DFT (r2SCAN) gives WPd6Cu5 (Cmmm, No. 65) a DOS at E_F with SOC of 0.45 per eV per atom.
DFT (r2SCAN) gives Li2PaCoH8 (P2/m, No. 10) a DOS at E_F with SOC of 0.24 per eV per atom.
r2SCAN+rVV10 predicts that ScMgBi2 (R3m, No. 160) has a DOS at E_F with SOC of 0.44 per eV per atom.
DFT (r2SCAN) predicts that Sr5IrAg (C2/c, No. 15) has a DOS at E_F with SOC of 0.57 per eV per atom.